Computed values

compound	space group	method	result
RhRuTiGe	#216	HSE12	volume of the unit cell 220.1 Å³; number of formula units Z 4; volume per atom 13.75 Å³
VW14Mo	Cmmm	r²SCAN	volume of the unit cell (Z = 2) 503.0 Å³
Li2PtIn	F-43m	GGA-PBEsol	volume of the conventional unit cell 249.5 Å³; number of atoms in the cell 16
SnAuLi₂	#216	SCAN	volume of the conventional unit cell (16 atoms) 261.9 Å³